Computed values

| Formula | Symmetry | Case | Functional | Result | measured |
|---|---|---|---|---|---|
| tetragonal Ni₄PtCo₄ | I4/mmm | (110) slab, thickness t = 10.6 Å | PBEsol+DMFT | Sommerfeld coefficient 237.51 mJ/(mol K²) | - |
| tetragonal NiHf₃ | P4/mmm | - | PBEsol+DMFT | Sommerfeld coefficient 8.588 mJ/(mol K²) | - |
| tetragonal Ga₈Ag₄La | I4/mmm | - | DFT-r2SCAN | energy above the convex hull 89 meV atom⁻¹; energy of cohesion 3.08 eV atom⁻¹; DOS at the Fermi level 0.31 per eV per atom; Sommerfeld constant without mass enhancement 9.5 mJ/(mol K²); calculated density 7.80 g/cm³ | - |
| orthorhombic Cu₂PtPd₂ | Cmmm | - | DFT-r2SCAN | energy above the convex hull 83 meV atom⁻¹; energy of cohesion 4.38 eV atom⁻¹; DOS at the Fermi level 0.72 per eV per atom; Sommerfeld constant without mass enhancement 8.50 mJ/(mol K²); calculated density 12.67 g/cm³; E_form (SOC) -0.039 eV atom⁻¹ | - |
| rhombohedral BaSr₂P₂O₈ | R3̄m | - | DFT-r2SCAN | isochoric molar heat capacity at 50 K 53 J/(mol K); isochoric molar heat capacity at 100 K 118 J/(mol K); isochoric molar heat capacity at 200 K 188 J/(mol K); isochoric molar heat capacity at 298 K 229 J/(mol K); isochoric molar heat capacity at 600 K 287 J/(mol K); isochoric molar heat capacity at 1000 K 309 J/(mol K) | - |
| MgPd5As2 | C2/m | - | DFT-r2SCAN | energy above the convex hull 102 meV atom⁻¹; energy of cohesion 3.89 eV atom⁻¹; DOS at the Fermi level 0.39 per eV per atom; Sommerfeld constant without mass enhancement 7.28 mJ/(mol K²); calculated density 9.31 g/cm³ | - |
| tetragonal VZrP | P4/nmm | - | DFT-r2SCAN | energy above the convex hull 12 meV atom⁻¹; energy of cohesion 5.79 eV atom⁻¹; DOS at the Fermi level 0.60 per eV per atom; Sommerfeld constant without mass enhancement 4.23 mJ/(mol K²); calculated density 6.24 g/cm³ | - |
| monoclinic VTeS₂ | P2/m | - | r²SCAN+rVV10 | energy above the convex hull 66 meV atom⁻¹; energy of cohesion 4.13 eV atom⁻¹; DOS at the Fermi level 0.38 per eV per atom; Sommerfeld constant without mass enhancement 3.60 mJ/(mol K²); calculated density 4.51 g/cm³; E_form (SOC) -0.733 eV atom⁻¹ | - |
| orthorhombic Cu₂SrO₃ | Cmmm | - | DFT-r2SCAN | theoretical density at a temperature of 300 K 5.43 g/cm³; static bulk modulus B0 90 GPa; bulk modulus at 0 K 87 GPa; bulk modulus at room temperature 85 GPa; Cp(300 K) 126.6 J/(mol K); specific heat capacity at room temperature 0.482 kJ/(kg K) | - |
| monoclinic NiCo₂Ru₂ | P2/m | - | PBEsol+DMFT | Sommerfeld coefficient 70.05 mJ/(mol K²) | - |
| hexagonal SnPdCe | P6̄2m | - | DFT-r2SCAN | energy above the convex hull 0.0 meV atom⁻¹; energy of cohesion 4.71 eV atom⁻¹; DOS at the Fermi level 0.31 per eV per atom; Sommerfeld constant without mass enhancement 2.19 mJ/(mol K²); calculated density 8.66 g/cm³; E_form (SOC) -0.913 eV atom⁻¹ | - |
| hexagonal AlTaZrC | P6₃mc | - | DFT-r2SCAN | energy above the convex hull 61 meV atom⁻¹; energy of cohesion 6.89 eV atom⁻¹; DOS at the Fermi level 0.32 per eV per atom; Sommerfeld constant without mass enhancement 3.00 mJ/(mol K²); calculated density 8.26 g/cm³; E_form (SOC) -0.680 eV atom⁻¹ | - |
| rhombohedral Zn₂Mg₁₅Y₂ | R3̄m | - | DFT-r2SCAN | energy above the convex hull 94 meV atom⁻¹; energy of cohesion 1.95 eV atom⁻¹; DOS at the Fermi level 0.38 per eV per atom; Sommerfeld constant without mass enhancement 17.1 mJ/(mol K²); calculated density 2.57 g/cm³ | - |
| MgZnCoF6 | P-31c | - | r²SCAN+U | isochoric molar heat capacity at 50 K 25.2 J/(mol K); isochoric molar heat capacity at 100 K 81.0 J/(mol K); isochoric molar heat capacity at 200 K 158.4 J/(mol K); isochoric molar heat capacity at 298 K 189.9 J/(mol K); isochoric molar heat capacity at 600 K 215.1 J/(mol K); isochoric molar heat capacity at 1000 K 220.5 J/(mol K) | - |
| Ca8RhAg2 | C2/m | - | DFT-r2SCAN | energy above the convex hull 61 meV atom⁻¹; energy of cohesion 2.71 eV atom⁻¹; DOS at the Fermi level 0.86 per eV per atom; Sommerfeld constant without mass enhancement 22.2 mJ/(mol K²); calculated density 3.15 g/cm³ | - |
| Ga2GeSe | I-42d | - | DFT-r2SCAN | isochoric molar heat capacity at 50 K 32.0 J/(mol K); isochoric molar heat capacity at 100 K 64.0 J/(mol K); isochoric molar heat capacity at 200 K 87.6 J/(mol K); isochoric molar heat capacity at 298 K 94.0 J/(mol K); isochoric molar heat capacity at 600 K 98.4 J/(mol K); isochoric molar heat capacity at 1000 K 99.2 J/(mol K) | - |
| cubic IrCeRa₂O₆ | Fm3̄m | - | DFT-r2SCAN | energy above the convex hull 0.0 meV atom⁻¹; energy of cohesion 5.71 eV atom⁻¹; DOS at the Fermi level 0.41 per eV per atom; Sommerfeld constant without mass enhancement 9.6 mJ/(mol K²); calculated density 9.48 g/cm³; E_form (SOC) -2.625 eV atom⁻¹ | - |
| Y2Au4Zn | C2/m | - | DFT-r2SCAN | energy above the convex hull 88 meV atom⁻¹; energy of cohesion 4.07 eV atom⁻¹; DOS at the Fermi level 0.41 per eV per atom; Sommerfeld constant without mass enhancement 6.86 mJ/(mol K²); calculated density 11.84 g/cm³; E_form (SOC) -0.734 eV atom⁻¹ | - |
| CsCl-type iron monosilicide (FeSi) | - | - | PBEsol+DMFT | Sommerfeld coefficient 1.964 mJ/(mol K²) | FeSi (cubic, P213): Sommerfeld coefficient = 5.1 mJ/(mol K²) (linear term below 0.1 K, from defect-induced carriers) |
| tetragonal Sn₂Sc₅As | I4/mcm | - | DFT-r2SCAN | energy above the convex hull 182 meV atom⁻¹; energy of cohesion 4.43 eV atom⁻¹; DOS at the Fermi level 0.79 per eV per atom; Sommerfeld constant without mass enhancement 14.80 mJ/(mol K²); calculated density 4.99 g/cm³; E_form (SOC) -0.735 eV atom⁻¹ | - |
| orthorhombic NiMoSi | Pnma | - | DFT-r2SCAN | energy above the convex hull 29 meV atom⁻¹; energy of cohesion 5.47 eV atom⁻¹; DOS at the Fermi level 0.55 per eV per atom; Sommerfeld constant without mass enhancement 3.87 mJ/(mol K²); calculated density 8.06 g/cm³ | - |
| monoclinic In₂SrI₈ | C2/m | - | r²SCAN+rVV10, harmonic | ω_upper/ω_lower of the lowest phonon gap (r2SCAN, 1 if none) 1.23; ZPVE (r²SCAN) 15.2 meV atom⁻¹; S_vib(298 K, r2SCAN) 608 J/(mol K) | - |
| TaPt2 | Cmcm | - | DFT-r2SCAN | energy above the convex hull 0.0 meV atom⁻¹; energy of cohesion 7.26 eV atom⁻¹; DOS at the Fermi level 0.35 per eV per atom; Sommerfeld constant without mass enhancement 2.49 mJ/(mol K²); calculated density 19.62 g/cm³; E_form (SOC) -0.798 eV atom⁻¹ | - |
| Fe2NiPd6 | Fmmm | - | DFT-r2SCAN | energy above the convex hull 0.0 meV atom⁻¹; energy of cohesion 4.44 eV atom⁻¹; DOS at the Fermi level 0.51 per eV per atom; Sommerfeld constant without mass enhancement 10.80 mJ/(mol K²); calculated density 10.68 g/cm³ | - |
| rhombohedral Al₄Pt₂Ti | R3̄m | - | PBEsol+DMFT | Sommerfeld coefficient 21.693 mJ/(mol K²) | - |
| tetragonal Co₈Mn₄Sm | I4/mmm | - | DFT-r2SCAN | energy above the convex hull 209 meV atom⁻¹; DOS at the Fermi level 0.55 per eV per atom; Sommerfeld constant without mass enhancement 16.9 mJ/(mol K²); calculated density 8.11 g/cm³; total magnetization excluding 4f moments 26.28 μB per formula unit | - |
| monoclinic AgRu₂La₄ | Cc | - | DFT-r2SCAN | energy above the convex hull 33 meV atom⁻¹; energy of cohesion 4.73 eV atom⁻¹; DOS at the Fermi level 0.60 per eV per atom; Sommerfeld constant without mass enhancement 9.80 mJ/(mol K²); calculated density 7.46 g/cm³ | - |
| Ba(OH)I·4H2O | P-1 | - | r²SCAN+rVV10 | isochoric molar heat capacity at 50 K 58 J/(mol K); isochoric molar heat capacity at 100 K 110 J/(mol K); isochoric molar heat capacity at 200 K 173 J/(mol K); isochoric molar heat capacity at 298 K 213 J/(mol K); isochoric molar heat capacity at 600 K 274 J/(mol K); isochoric molar heat capacity at 1000 K 315 J/(mol K) | - |
| rhombohedral Cu₈Mg₃La | R3m | - | DFT-r2SCAN | energy above the convex hull 31 meV atom⁻¹; energy of cohesion 3.47 eV atom⁻¹; DOS at the Fermi level 0.60 per eV per atom; Sommerfeld constant without mass enhancement 16.9 mJ/(mol K²); calculated density 6.53 g/cm³ | - |
| orthorhombic Fe₃CoN₄ | Amm2 | - | PBEsol+DMFT | Sommerfeld coefficient 13.424 mJ/(mol K²) | - |
| orthorhombic W₃NbCN₃ | Amm2 | - | PBEsol+DMFT | Sommerfeld coefficient 6.552 mJ/(mol K²) | - |
| tetragonal V₅Se₄ | I4/m | +0.75% (001) biaxial strain | PBEsol+DMFT | Sommerfeld coefficient 24.201 mJ/(mol K²) | - |